Simulation summary

DFT (r2SCAN) run on YMo2Ga2 (I4/mmm) finished: reflectance (450 nm) = 58 %, reflectance (550 nm) = 59 %, reflectance (633 nm) = 54 %, reflectance (650 nm) = 54 %
DFT (r2SCAN) run on Y2AuAl8 (P4/mmm) finished: reflectance (450 nm) = 62 %, reflectance (550 nm) = 57 %, reflectance (633 nm) = 53 %, reflectance (650 nm) = 53 %
r2SCAN+rVV10 run on tetragonal LaAgSb2 (P4/nmm) finished: reflectance (450 nm) = 48 %, reflectance (550 nm) = 43 %, reflectance (633 nm) = 44 %, reflectance (650 nm) = 44 %
DFT (r2SCAN) run on Ca2Ga3Sn (Cm) finished: reflectance (450 nm) = 60 %, reflectance (550 nm) = 57 %, reflectance (633 nm) = 51 %, reflectance (650 nm) = 52 %